First-principles data

compound & symmetry & functional & rms displacement of O along the a axis at 298 K [angstrom] & u$_{rms}$(O) along b at 298 K [angstrom] & O c-axis RMS displacement at 298 K [angstrom] \\
\hline
lithium metasilicate (Li$_{2}$SiO$_{3}$) & No. 36 & r²SCAN & 0.087 & 0.082 & 0.084 \\